Crystal & Symmetry & Functional & Result \\
\hline
PbCO3 & Pmmn & DFT-LDA & conventional cell volume (10 atoms) 115.0 Å³ \\
TiVAl2 & #123 & MACE-MPA-0 (machine-learned potential) & volume of the conventional unit cell (Z = 1) 61.04 Å³ \\
Ag2Se3STa2O14 & Pm & MACE-MPA-0+D3(BJ) (machine-learned potential) & volume of the unit cell 315.8 Å³; number of formula units Z 1 \\
ordered In0.75Ga0.25P0.5Sb0.5 & #38 & DFT (PBEsol) & unit cell volume 453.3 Å³; number of atoms in the cell 16 \\